First-principles data

## Zr2MnS4 (space group Fd-3m), spins ferromagnetic
SCAN+rVV10 results
electronic density of states near the Fermi level (within about 0.4 eV): 0.479 states/eV per atom
spin polarisation near the Fermi level: -17.01 %
maximum site-projected spin moment: 4.068 μ_B

## Ir₂MnTa (space group Pmmm), under 4 GPa
PBEsol results
remark: not the ground state
electronic density of states near the Fermi level (within about 0.4 eV): 0.819 states/eV per atom
maximum site-projected spin moment: 1.939 μ_B

## Al₉NbTa₂ (space group I4/mmm)
vdW-DF results
electronic density of states near the Fermi level (within about 0.4 eV): 0.175 states/eV per atom

## GeSi5C5Sn (space group P3m1)
MS2 results
electronic density of states near the Fermi level (within about 0.4 eV): 0.105 states/eV per atom

## SnTi₃Se₃Te₅ (space group P3m1), using the Ti₃VSe₃Te₅ cell parameters
HSE06 results
electronic density of states near the Fermi level (within about 0.4 eV): 0.245 states/eV per atom

## Sr3Ni3Ga4 (space group R3m)
PBEsol results
remark: doubtful: the average over energy may be far from the value at the Fermi level itself, and can even change the other way
electronic density of states near the Fermi level (within about 0.4 eV): 0.516 states/eV per atom

## Pd₃Ta (space group R-3m)
LAK results
electronic density of states near the Fermi level (within about 0.4 eV): 1.288 states/eV per atom

## Zn₃BaP₃ (space group Pm-3n), In atom occupying a Zn lattice site, 1/12 substitution
PBEsol results
electronic density of states near the Fermi level (within about 0.4 eV): 0.132 states/eV per atom